Simulation summary

We ran r2SCAN+rVV10 on Cl1 I5 La2 (space group Pm, monoclinic) and found that its V_zz(Cl) is -5.20 ×10²¹ V/m², its (V_xx − V_yy)/V_zz at the Cl site is 0.15, its magnitude of the Cl quadrupole coupling constant is 10.3 MHz and its max. NQR freq. (Cl) is 5.15 MHz. When Ca2 Sr1 (space group P4/nmm, tetragonal) is calculated with DFT-r2SCAN, the V_zz(Sr) is -1.15 ×10²¹ V/m², the (V_xx − V_yy)/V_zz at the Sr site is 0.00, the magnitude of the Sr quadrupole coupling constant is 8.48 MHz and the max. NQR freq. (Sr) is 1.41 MHz. We ran DFT-r2SCAN on ScHf3Ti2 (space group P-62m) and found that its V_zz(Sc) is 2.64 ×10²¹ V/m², its (V_xx − V_yy)/V_zz at the Sc site is 0.00, its magnitude of the Sc quadrupole coupling constant is 14.0 MHz, its max. NQR freq. (Sc) is 3.01 MHz, its V_zz(Hf) is 11.9 ×10²¹ V/m² and its (V_xx − V_yy)/V_zz at the Hf site is 0.51. When C1 Mn6 N1 (space group R-3, rhombohedral) is calculated with DFT-r2SCAN, the V_zz(Mn) is -6.89 ×10²¹ V/m², the (V_xx − V_yy)/V_zz at the Mn site is 0.42, the magnitude of the Mn quadrupole coupling constant is 54.9 MHz, the max. NQR freq. (Mn) is 15.9 MHz, the V_zz(C) is -0.42 ×10²¹ V/m² and the (V_xx − V_yy)/V_zz at the C site is 0.90. We ran DFT-r2SCAN on In1 Ti1 Zn2 (space group P4/mmm, tetragonal) and found that its V_zz(Ti) is -0.34 ×10²¹ V/m², its (V_xx − V_yy)/V_zz at the Ti site is 0.00, its magnitude of the Ti quadrupole coupling constant is 2.02 MHz, its max. NQR freq. (Ti) is 0.433 MHz, its V_zz(Zn) is 4.55 ×10²¹ V/m² and its (V_xx − V_yy)/V_zz at the Zn site is 0.13. When Au2 Ga2 Sc1 Sr1 (space group P-3m1, trigonal) is calculated with DFT-r2SCAN, the V_zz(Sr) is -4.20 ×10²¹ V/m², the (V_xx − V_yy)/V_zz at the Sr site is 0.00, the magnitude of the Sr quadrupole coupling constant is 31.0 MHz, the max. NQR freq. (Sr) is 5.16 MHz, the V_zz(Sc) is 1.53 ×10²¹ V/m² and the (V_xx − V_yy)/V_zz at the Sc site is 0.00. We ran r2SCAN+rVV10 on Ba1 Ge1 Li2 Te4 (space group I-42m, tetragonal) and found that its V_zz(Te) is 53.4 ×10²¹ V/m² and its (V_xx − V_yy)/V_zz at the Te site is 0.01. When Pd2CuAg6 (space group C2/m) is calculated with DFT-r2SCAN, the V_zz(Pd) is -0.93 ×10²¹ V/m², the (V_xx − V_yy)/V_zz at the Pd site is 0.96, the magnitude of the Pd quadrupole coupling constant is 14.8 MHz, the max. NQR freq. (Pd) is 3.94 MHz, the V_zz(Cu) is 0.31 ×10²¹ V/m² and the (V_xx − V_yy)/V_zz at the Cu site is 0.63. We ran DFT-r2SCAN on Bi1 N1 Sc4 Sn1 (space group Cmcm, orthorhombic) and found that its V_zz(Sn) is -2.88 ×10²¹ V/m², its (V_xx − V_yy)/V_zz at the Sn site is 0.06, its V_zz(Bi) is -5.34 ×10²¹ V/m², its (V_xx − V_yy)/V_zz at the Bi site is 0.26, its magnitude of the Bi quadrupole coupling constant is 54.5 MHz and its max. NQR freq. (Bi) is 9.03 MHz. We ran DFT-r2SCAN on Ni6 Sn1 Zr1 (space group P4/mmm, tetragonal) and found that its V_zz(Zr) is 2.27 ×10²¹ V/m², its (V_xx − V_yy)/V_zz at the Zr site is 0.00, its magnitude of the Zr quadrupole coupling constant is 9.65 MHz, its max. NQR freq. (Zr) is 2.90 MHz, its V_zz(Sn) is 0.35 ×10²¹ V/m² and its (V_xx − V_yy)/V_zz at the Sn site is 0.00. When La6Ag3N2 (space group I4/mmm) is calculated with DFT-r2SCAN, the V_zz(N) is -1.19 ×10²¹ V/m², the (V_xx − V_yy)/V_zz at the N site is 0.00, the magnitude of the N quadrupole coupling constant is 0.588 MHz and the max. NQR freq. (N) is 0.441 MHz. We ran DFT-r2SCAN on barium tellurite (BaTeO3) (space group P21/m, monoclinic) and found that its V_zz(Ba) is -6.79 ×10²¹ V/m², its (V_xx − V_yy)/V_zz at the Ba site is 0.22, its magnitude of the Ba quadrupole coupling constant is 38.8 MHz, its max. NQR freq. (Ba) is 19.5 MHz, its V_zz(Te) is -42.4 ×10²¹ V/m² and its (V_xx − V_yy)/V_zz at the Te site is 0.02. We ran DFT-r2SCAN on Ba1 Pt1 Zn1 (space group P63/mmc, hexagonal) and found that its V_zz(Ba) is -9.32 ×10²¹ V/m², its (V_xx − V_yy)/V_zz at the Ba site is 0.00, its magnitude of the Ba quadrupole coupling constant is 53.2 MHz, its max. NQR freq. (Ba) is 26.6 MHz, its V_zz(Zn) is 9.42 ×10²¹ V/m² and its (V_xx − V_yy)/V_zz at the Zn site is 0.00. We ran DFT-r2SCAN on Ga5 Lu3 Ni1 (space group P-62m, hexagonal) and found that its V_zz(Lu) is -11.1 ×10²¹ V/m², its (V_xx − V_yy)/V_zz at the Lu site is 0.27, its magnitude of the Lu quadrupole coupling constant is 937 MHz, its max. NQR freq. (Lu) is 199 MHz, its V_zz(Ni) is 2.62 ×10²¹ V/m² and its (V_xx − V_yy)/V_zz at the Ni site is 0.00. We ran r2SCAN+U+rVV10 on Br6 H1 W1 (space group P-1, triclinic) and found that its V_zz(W) is -26.0 ×10²¹ V/m², its (V_xx − V_yy)/V_zz at the W site is 0.01, its V_zz(H) is 0.48 ×10²¹ V/m², its (V_xx − V_yy)/V_zz at the H site is 0.28, its magnitude of the H quadrupole coupling constant is 0.033 MHz and its max. NQR freq. (H) is 0.027 MHz. When SbAsO4 (space group P21/c) is calculated with DFT-r2SCAN, the V_zz(Sb) is -26.1 ×10²¹ V/m², the (V_xx − V_yy)/V_zz at the Sb site is 0.34, the magnitude of the Sb quadrupole coupling constant is 342 MHz, the max. NQR freq. (Sb) is 100 MHz, the V_zz(As) is -10.6 ×10²¹ V/m² and the (V_xx − V_yy)/V_zz at the As site is 0.26. We ran r2SCAN+U on Mg2NiO3 (space group P-3m1) and found that its V_zz(Mg) is 0.087 ×10²¹ V/m², its (V_xx − V_yy)/V_zz at the Mg site is 0.00, its magnitude of the Mg quadrupole coupling constant is 0.420 MHz, its max. NQR freq. (Mg) is 0.126 MHz, its V_zz(Ni) is 0.113 ×10²¹ V/m² and its (V_xx − V_yy)/V_zz at the Ni site is 0.00. We ran DFT-r2SCAN on Al1 La1 Mn1 Ni3 (space group P-6m2, hexagonal) and found that its V_zz(La) is 5.24 ×10²¹ V/m², its (V_xx − V_yy)/V_zz at the La site is 0.00, its magnitude of the La quadrupole coupling constant is 26.1 MHz, its max. NQR freq. (La) is 5.60 MHz, its V_zz(Mn) is -5.08 ×10²¹ V/m² and its (V_xx − V_yy)/V_zz at the Mn site is 0.00. We ran r2SCAN+rVV10 on K1 Li1 Se3 U1 (space group P21/m, monoclinic) and found that its V_zz(K) is -0.59 ×10²¹ V/m², its (V_xx − V_yy)/V_zz at the K site is 0.40, its magnitude of the K quadrupole coupling constant is 0.855 MHz, its max. NQR freq. (K) is 0.439 MHz and its V_zz(Li) is 0.04 ×10²¹ V/m². We ran DFT-r2SCAN on Ba1 Ga2 In1 Mg1 (space group I-4m2, tetragonal) and found that its V_zz(Ga) is -2.91 ×10²¹ V/m², its (V_xx − V_yy)/V_zz at the Ga site is 0.76, its magnitude of the Ga quadrupole coupling constant is 12.0 MHz and its max. NQR freq. (Ga) is 6.56 MHz. We ran r2SCAN+rVV10 on Ba1 Cl8 Sn1 Sr2 (space group Pmmm, orthorhombic) and found that its V_zz(Ba) is 0.62 ×10²¹ V/m², its (V_xx − V_yy)/V_zz at the Ba site is 0.20, its magnitude of the Ba quadrupole coupling constant is 3.52 MHz, its max. NQR freq. (Ba) is 1.77 MHz, its V_zz(Sr) is -0.33 ×10²¹ V/m² and its (V_xx − V_yy)/V_zz at the Sr site is 0.21. We ran DFT-r2SCAN on C1 Hf3 Se3 (space group P21/m, monoclinic) and found that its V_zz(C) is -0.34 ×10²¹ V/m² and its (V_xx − V_yy)/V_zz at the C site is 0.07. When Co1 Cu2 Ni9 (space group P4/mmm, tetragonal) is calculated with DFT-r2SCAN, the V_zz(Co) is 2.83 ×10²¹ V/m², the (V_xx − V_yy)/V_zz at the Co site is 0.00, the magnitude of the Co quadrupole coupling constant is 28.7 MHz, the max. NQR freq. (Co) is 6.16 MHz, the V_zz(Cu) is 0.44 ×10²¹ V/m² and the (V_xx − V_yy)/V_zz at the Cu site is 0.00. We ran DFT-r2SCAN on Mo1 Pt4 Rh1 (space group C2/m, monoclinic) and found that its V_zz(Mo) is 2.89 ×10²¹ V/m², its magnitude of the Mo quadrupole coupling constant is 1.54 MHz, its max. NQR freq. (Mo) is 0.459 MHz, its V_zz(Rh) is 2.26 ×10²¹ V/m² and its (V_xx − V_yy)/V_zz at the Rh site is 0.66. We ran r2SCAN+rVV10 on C6H6Cl5NZr (space group P21/c, monoclinic) and found that its V_zz(N) is -5.78 ×10²¹ V/m², its (V_xx − V_yy)/V_zz at the N site is 0.35, its magnitude of the N quadrupole coupling constant is 2.85 MHz, its max. NQR freq. (N) is 2.39 MHz, its V_zz(Zr) is 3.88 ×10²¹ V/m² and its (V_xx − V_yy)/V_zz at the Zr site is 0.82. We ran DFT-r2SCAN on C1 In1 La2 Ru1 (space group P4/mmm, tetragonal) and found that its V_zz(La) is -23.2 ×10²¹ V/m², its (V_xx − V_yy)/V_zz at the La site is 0.46, its magnitude of the La quadrupole coupling constant is 115 MHz, its max. NQR freq. (La) is 24.2 MHz, its V_zz(Ru) is -25.3 ×10²¹ V/m² and its (V_xx − V_yy)/V_zz at the Ru site is 0.00. When Cu1 Hf1 Ti1 (space group I4mm, tetragonal) is calculated with DFT-r2SCAN, the V_zz(Hf) is -4.67 ×10²¹ V/m², the (V_xx − V_yy)/V_zz at the Hf site is 0.00, the magnitude of the Hf quadrupole coupling constant is 381 MHz, the max. NQR freq. (Hf) is 81.6 MHz, the V_zz(Ti) is -0.02 ×10²¹ V/m² and the V_zz(Cu) is -4.21 ×10²¹ V/m². When Cl4 Hf1 I2 In2 (space group C2/m, monoclinic) is calculated with r2SCAN+rVV10, the V_zz(In) is 2.57 ×10²¹ V/m², the (V_xx − V_yy)/V_zz at the In site is 0.84, the magnitude of the In quadrupole coupling constant is 48.0 MHz, the max. NQR freq. (In) is 7.52 MHz, the V_zz(Hf) is 19.6 ×10²¹ V/m² and the (V_xx − V_yy)/V_zz at the Hf site is 0.03. We ran DFT-r2SCAN on Ba2SrCrN4 (space group Pmmn) and found that its V_zz(Ba) is 10.0 ×10²¹ V/m², its (V_xx − V_yy)/V_zz at the Ba site is 0.48, its magnitude of the Ba quadrupole coupling constant is 57.3 MHz, its max. NQR freq. (Ba) is 29.7 MHz, its V_zz(Sr) is -10.5 ×10²¹ V/m² and its (V_xx − V_yy)/V_zz at the Sr site is 0.20. We ran DFT-r2SCAN on O1 Pu1 Se1 (space group P4/nmm, tetragonal) and found that its V_zz(O) is -0.45 ×10²¹ V/m², its (V_xx − V_yy)/V_zz at the O site is 0.84, its magnitude of the O quadrupole coupling constant is 0.277 MHz, its max. NQR freq. (O) is 0.075 MHz, its V_zz(Se) is -5.19 ×10²¹ V/m² and its (V_xx − V_yy)/V_zz at the Se site is 0.26. We ran r2SCAN+rVV10 on Ce2 Cs2 S1 Se3 (space group P3m1, trigonal) and found that its V_zz(S) is -0.07 ×10²¹ V/m², its (V_xx − V_yy)/V_zz at the S site is 0.11, its magnitude of the S quadrupole coupling constant is 0.118 MHz and its max. NQR freq. (S) is 0.059 MHz. We ran DFT-r2SCAN on Ca7 Co4 Sn13 (space group P4/m, tetragonal) and found that its V_zz(Co) is 1.86 ×10²¹ V/m², its (V_xx − V_yy)/V_zz at the Co site is 0.01, its magnitude of the Co quadrupole coupling constant is 18.9 MHz and its max. NQR freq. (Co) is 4.05 MHz.